DFT results

r²SCAN+rVV10 predicts that AlSe (R-3m) has a hull distance of 17 meV per atom, a cohesive energy of 4.04 eV atom⁻¹ and a crystallographic density D_x of 3.51 g/cm³.
DFT-PBEsol gives NiPdIn4 (P4/mmm) a volume of 20.3 Å³/atom.